Computed values

LiZn3AsSe2 (Imm2) by HSE -> volume of the conventional unit cell (Z = 2) 292.6 Å³, volume per atom 20.90 Å³
ordered Sr0.5Ca0.5Ni2F6 (C2/m) by r²SCAN -> volume of the conventional unit cell (36 atoms) 477.0 Å³, volume per atom 13.25 Å³